Simulation summary

D019 Ir3Mo; r²SCAN; bulk resistivity at room temperature 14.9 μΩ cm
Sc4AgZn5 (P4/mmm); PBEsol; bulk elastic modulus 88 GPa
B2HfO6Sr(10-14) slab (R-3), O-terminated, with O and SrHfB2O2 beneath, from the bulk band edges; HSE06; surface electron affinity χ 0.75 eV
LiO3 (lithium ozonide) (Imm2); r²SCAN; density 2.33 g cm⁻³; E_compound − E_competing phases 123 meV per atom; energy of cohesion 3.16 eV/atom
Ga4Ru2Y3 (C2/m); r²SCAN; stiffness coefficient c11 110 GPa; stiffness coefficient c12 88.5 GPa; stiffness coefficient c13 61.4 GPa; stiffness coefficient c22 165 GPa; stiffness coefficient c23 57.7 GPa; stiffness coefficient c33 171 GPa
Ni2Pt7 (P-31m), under an applied pressure of 5 GPa; BEEF-vdW; density of states within about 0.2 eV of the Fermi energy 1.556 states/eV per atom; largest atomic spin magnetic moment 0.918 Bohr magnetons
K3ReS4 (Cmc21); r²SCAN+rVV10; calculated smallest valence-to-conduction band separation at the same k-point 1.08 eV; calculated electronic band gap E_g with SOC included 0.88 eV
skutterudite cobalt triarsenide; LDA; C33 288 GPa; C44 86.8 GPa; C66 86.8 GPa
α-platinum(IV) oxide (P63mc), (0001) biaxial strain, ε = -2%; rev-vdW-DF2; lowest zone-center optical phonon frequency (negative if imaginary) 28.78 cm⁻¹; average κ_L at 300 K 272.5 W/m-K; 300 K lattice thermal conductivity (LTC) transverse to the c axis 407.3 W/m-K; κ_l,avg (300 K, no isotope scattering) 290.5 W/m-K
BaLa2S4 (Cmcm); HSE06; calculated energy band gap 2.43 eV
Al3Si2Y2 (C2/m), (100) biaxial strain, ε = -3.6%; MACE-MPA-0 (machine-learned potential); strain energy per atom 30.72 meV per atom; avg. in-plane stress (+ = tension) -7.711 GPa
AmBi2IO4 (P4/mmm); r²SCAN; magnitude of e²qQ/h at the O site 4.25 MHz; highest-frequency O NQR line 1.16 MHz; principal component of the electric field gradient at the iodine site 10.5 ×10²¹ V/m²; (V_xx − V_yy)/V_zz at the I site 0.00; magnitude of e²qQ/h at the I site 175 MHz; highest-frequency I NQR line 52.6 MHz
GaAs0.9375P0.0625/Cd0.5625Mg0.4375S heterojunction, strained to Ge (110); HSE06+SOC; valence-band offset (GaAs0.9375P0.0625 minus Cd0.5625Mg0.4375S) 1.814 eV; calculated band gap of GaAs0.9375P0.0625 1.350 eV; calculated band gap of Cd0.5625Mg0.4375S 2.959 eV
Ca2FeO6Pt (P21/c); r²SCAN; DOS at the Fermi level (SOC included) 0.43 per eV per atom; E_coh (SOC) 5.10 eV/atom
AgBe2F6Rb (C2/c); HSE06; calculated smallest valence-to-conduction band separation at the same k-point 5.49 eV; calculated electronic band gap E_g with SOC included 5.20 eV
Bi3S6Si (Cmc21); r²SCAN+rVV10 (remark: has imaginary modes); phonon ω_min (imaginary modes negative) -13 cm⁻¹; frequency of the highest phonon mode 522 cm⁻¹
Au3IrNb12 (Pmmm); r²SCAN; 4d orbital population per Nb atom (occupied states) 4.3; Nb 4d-band center vs. E_F (occupied states) -2.16 eV; 5d orbital population per Ir atom (occupied states) 7.7; Ir 5d-band center vs. E_F (occupied states) -3.59 eV; 5d orbital population per Au atom (occupied states) 9.4; Au 5d-band center vs. E_F (occupied states) -5.74 eV
Pnma Mg2SiO4(100)/Pmn21 Cu3AsS4(110) stack; r²SCAN+rVV10; separation work 0.45 J/m2; minimum interfacial distance 2.08 Å; potential step due to the interface dipole -0.37 eV
Rb2Te2 (Pbam); r²SCAN+rVV10; principal component of the electric field gradient at the rubidium site 3.25 ×10²¹ V/m²; (V_xx − V_yy)/V_zz at the Rb site 0.70; magnitude of e²qQ/h at the Rb site 10.5 MHz; highest-frequency Rb NQR line 5.66 MHz; principal component of the electric field gradient at the tellurium site 82.4 ×10²¹ V/m²; (V_xx − V_yy)/V_zz at the Te site 0.07
CoS2 (Pa-3); r²SCAN+rVV10; isotropic shear modulus 70.8 GPa; effective isotropic Young modulus Y 178 GPa; effective isotropic Poisson ratio 0.258; C11 202 GPa; C12 83.1 GPa; C13 83.1 GPa
GeS6Sn3 (P21/m); r²SCAN+rVV10; minimum Ge–S interatomic distance 2.44 Å; minimum Sn–S interatomic distance 2.46 Å
AsO3Sc (R3m); r²SCAN; highest thickness-shear piezoelectric coupling K² 15.7 %; maximum e_31,f 0.69 C/m2; highest figure of merit for piezoelectric energy harvesting 5.3 GPa
Li6TlNbO6 (R-3m); r²SCAN; hole effective mass in the ab plane 2.7 m0; hole eff. mass (c direction) 0.97 m0
FeIr2Rh5 (I4/mmm), 193Ir Mössbauer effect; r²SCAN; Ir Mössbauer shift δ (w.r.t. Ir metal) 0.58 mm/s